{"compound": "Hf1 O7 Si2 Sr1", "space_group": "P2₁/c, no. 14", "method": "DFT-r2SCAN", "m*h,∥c [m_e]": 2.3, "mh* along b [m_e]": 4.9}
{"compound": "C₈H₁₂Cl₂O₄", "space_group": "P2₁/c, no. 14", "method": "DFT-HSE06", "calculated bandgap [eV]": 7.00}
{"compound": "Bi1 S2 Sc1", "space_group": "P1, no. 1", "method": "r2SCAN+rVV10 and r2SCAN", "Fröhlich α (holes)": 0.714, "E_bind of the hole polaron [meV]": 22, "polaronic hole mass [m_e]": 0.26, "average longitudinal optical (LO) phonon energy [meV]": 31}
{"compound": "AgMgGaTe3", "space_group": "Cm", "system": "holes", "method": "r2SCAN + spin-orbit coupling", "remark": "The undoped crystal's own electrons and holes change the coefficient by 10 μV/K or more up to 10¹⁸ per cm³ at 600 K and up to 10¹⁹ at 900 K, and the second set's often at heavier doping and lower temperature too. Those values, of which some even have their sign reversed, hang on the gap, and on giving electrons and holes the same relaxation time. r2SCAN usually makes a gap too narrow. HSE06 gives these bands a gap of 0.97 eV", "Seebeck coefficient at 900 K and a carrier concentration of 1e+18 cm⁻³ [μV/K]": -54, "Seebeck coefficient at 900 K and a carrier concentration of 1e+19 cm⁻³ [μV/K]": 344, "Seebeck coefficient at 900 K and a carrier concentration of 1e+20 cm⁻³ [μV/K]": 247, "Seebeck coefficient at 900 K and a carrier concentration of 1e+21 cm⁻³ [μV/K]": 74}
{"compound": "S1 Ti2", "space_group": "P6₃/mmc, no. 194", "method": "DFT-PBEsol", "enthalpy of formation [eV atom⁻¹]": -1.07}
{"compound": "BaSrBi2O6", "space_group": "P21", "system": "holes", "method": "HSE06 + spin-orbit coupling", "Seebeck coefficient at 600 K and a carrier concentration of 1e+18 cm⁻³ [μV/K]": 700, "Seebeck coefficient at 600 K and a carrier concentration of 1e+19 cm⁻³ [μV/K]": 502, "Seebeck coefficient at 600 K and a carrier concentration of 1e+20 cm⁻³ [μV/K]": 304, "Seebeck coefficient at 600 K and a carrier concentration of 1e+21 cm⁻³ [μV/K]": 119}
{"compound": "C6H2B2Cl2Se4", "space_group": "P-1", "method": "r2SCAN+D3(BJ)-ATM", "volume per atom [Å³ per atom]": 19.4}
{"compound": "alpha-quartz SiO₂", "system": "+1% biaxial strain in the (0001) plane", "method": "non-SCC DFTB (tight binding)", "total energy per atom referenced to zero strain [meV/atom]": 0.569, "mean biaxial stress (tension positive) [GPa]": 0.730}
{"compound": "Ag1 Bi1 In4 S8", "space_group": "R3m, no. 160", "method": "DFT-r2SCAN", "directionally averaged high-frequency permittivity": 7.64}
{"compound": "double perovskite Sr₂AlTaO₆", "space_group": "Fm3̄m, no. 225", "system": "strontium-site indium, 1 in 8", "method": "MACE-MPA-0 (machine-learned potential)", "substitution energy E_sub [eV]": 5.25}
{"compound": "wurtzite GaN", "space_group": "P63mc", "system": "F on N's site next to a vacancy of Ga", "method": "DFT-r2SCAN", "E_rel (lowest found at r = 3.23 Å, q = -1, zero at the nearest pair) [eV]": 1.68, "E_rel (lowest found at r = 3.73 Å, q = -1, zero at the nearest pair) [eV]": 2.00, "E_rel (lowest found at r = 3.74 Å, q = -1, zero at the nearest pair) [eV]": 2.02, "E_rel (lowest found at r = 4.54 Å, q = -1, zero at the nearest pair) [eV]": 1.94}
{"compound": "Cl1 F1 O2 W1", "space_group": "Cc, no. 9", "method": "r2SCAN+D4", "exfoliation energy [meV/Å^2]": 9.9, "ionisation energy of a free-standing layer [eV]": 8.917, "net magnetic moment per unit area of a freestanding monolayer [μB per nm²]": 0, "calculated smallest direct bandgap minus fundamental bandgap of an isolated layer [eV]": 0.16, "calculated band gap increase from bulk to freestanding monolayer [eV]": 0.01}
{"compound": "amorphous Ta2O5", "system": "Te on Ta's site, mean over sites", "method": "DFT-HSE06", "remark": "this method missed its lab check; a learned potential made the glass", "vertical trap level above the valence band edge for q = -1 → 0 [eV]": 0.58, "-1 → 0 charge transition level below the conduction band bottom, atoms fixed in the relaxed structure of charge state -1 [eV]": 4.31}
{"compound": "Mn1 Sb1 Se5 Sn2", "space_group": "Cmc2₁, no. 36", "method": "r2SCAN+rVV10", "magnitude of CQ(Sb) [MHz]": 107, "highest pure quadrupole resonance frequency of antimony [MHz]": 32.0}
{"compound": "Cd2 Mg3 Te6 Zn1", "space_group": "P4̄m2, no. 115", "method": "DFT-HSE06", "calculated largest gap near EF [eV]": 2.347, "calculated electronic gap between occupied and empty levels [eV]": 2.347}
{"compound": "BaSrZnP2", "space_group": "Cmc21", "method": "perturbation theory (r2SCAN)", "ε∞ (AMSET input)": 8.7}
{"compound": "amorphous O₆₀Sr₂₀Ti₂₀", "method": "r2SCAN+rVV10", "remark": "a learned potential made the glass", "mean Born charge of O [e]": -2.21, "mean Born charge of Sr [e]": 2.58, "mean Born charge of Ti [e]": 4.04}
{"compound": "Co24 Ni5", "space_group": "I4̄3m, no. 217", "method": "DFT-r2SCAN", "remark": "metallic, and in good metals electrons carry most of the heat", "K/μ": 3.48, "longitudinal elastic wave velocity (vl) [km/s]": 5.70, "shear wave velocity [km/s]": 2.60, "mean sound speed [km/s]": 2.93, "TD [K]": 394, "minimum lattice thermal conductivity κ_min [W m-1 K-1]": 1.2}
{"compound": "Bi2 N2 Se3", "space_group": "P1̄, no. 2", "method": "r2SCAN shifted to the HSE06 gap + spin-orbit coupling", "calculated absorption onset energy minus bandgap [eV]": 0.24, "direct optical absorption onset E_onset at 10 μm⁻¹ [eV]": 1.22, "optical absorption coefficient for vertical transitions at a wavelength of 589 nm [per μm]": 51, "η_max of an ideal 0.5 μm thick solar cell (direct transitions only) [%]": 8.1}
{"compound": "Al7 Au2 Y3", "space_group": "R3̄m, no. 166", "method": "DFT-r2SCAN", "remark": "metallic, and in good metals electrons carry most of the heat", "K/μ": 1.54, "longitudinal elastic wave velocity (vl) [km/s]": 5.49, "shear wave velocity [km/s]": 3.24, "mean sound speed [km/s]": 3.59, "TD [K]": 399, "minimum lattice thermal conductivity κ_min [W m-1 K-1]": 0.93}
{"compound": "Cl1 Nb1 O8 Pb2 Se2", "space_group": "P2₁, no. 4", "system": "chlorine vacancy, in the growth that favours it most", "method": "r2SCAN with HSE06 band edges", "remark": "further charges may be stable", "formation energy (EF = Eg/2) [eV]": 0.34}
{"compound": "C₁₆H₁₄IN₃S₂", "space_group": "P1, no. 1", "method": "HSEsol", "calculated bandgap [eV]": 3.50}
{"compound": "C₆H₆N₂OTe₂", "space_group": "P2₁, no. 4", "method": "rVV10", "remark": "doubtful", "conduction-band effective mass [m_e]": 6.26}
{"compound": "Fe2 Hf1 Pd9", "space_group": "P4/mmm, no. 123", "method": "DFT-HSE06", "density of states within about 0.4 eV of the Fermi energy [states/eV per atom]": 0.318, "spin polarization near the Fermi level [%]": -15.76, "maximum site-projected spin moment [Bohr magnetons]": 3.884}